{"compound": "AuSnAs2", "space_group": "C2/m, no. 12", "method": "r²SCAN", "unscreened plasma energy of free electrons [eV]": 5.95, "least unscreened plasma energy over polarisations [eV]": 4.92, "lowest plasmon [eV]": 14.88, "plasmonic quality −ε1/ε2 at 633 nm": 0.32, "sunlight absorbed by an opaque piece [%]": 37, "daylight through a 10 nm film [%]": 22}
{"compound": "Nb3Mo7", "space_group": "C2/m, no. 12", "method": "r²SCAN", "unscreened plasma energy of free electrons [eV]": 7.52, "least unscreened plasma energy over polarisations [eV]": 7.31, "lowest plasmon [eV]": 11.16, "plasmonic quality −ε1/ε2 at 633 nm": 0.06, "sunlight absorbed by an opaque piece [%]": 33, "daylight through a 10 nm film [%]": 15}
{"compound": "Pd3Sb", "space_group": "I4/mmm, no. 139", "method": "r²SCAN", "unscreened plasma energy of free electrons [eV]": 3.31, "least unscreened plasma energy over polarisations [eV]": 3.24, "lowest plasmon [eV]": 13.95, "plasmonic quality −ε1/ε2 at 633 nm": 0.39, "sunlight absorbed by an opaque piece [%]": 34, "daylight through a 10 nm film [%]": 20}
{"compound": "Y2Ni4GeAs3", "space_group": "P-4m2, no. 115", "method": "r²SCAN", "unscreened plasma energy of free electrons [eV]": 3.77, "least unscreened plasma energy over polarisations [eV]": 2.93, "lowest plasmon [eV]": 17.92, "sunlight absorbed by an opaque piece [%]": 45, "daylight through a 10 nm film [%]": 29, "width of hyperbolic range [eV]": 0.00}